DFT results

Task: estimate the PBEsol+DMFT result for Mg1 Pd1 Pt4 Sb1 (space group P4/mmm, #123) ((001) biaxial strain, ε = -1.5%).
Answer: γel 5.082 mJ/(mol K²)

Q: What does PBEsol+DMFT give for T′-phase lanthanum cuprate (La2CuO4)?
A: The γel is 2.674 mJ/(mol K²).

Q: What does PBEsol+DMFT give for Pd3 Te8 (space group R-3, #148) (+0.8% [0001] uniaxial strain)?
A: The γel is 13.42 mJ/(mol K²).

Task: estimate the PBEsol+DMFT result for CsCl-type iron monosilicide (FeSi).
Answer: γel 1.974 mJ/(mol K²)
In experiments on FeSi (cubic, P213), the Sommerfeld coefficient is 5.1 mJ/(mol K²) (linear term below 0.1 K, from defect-induced carriers).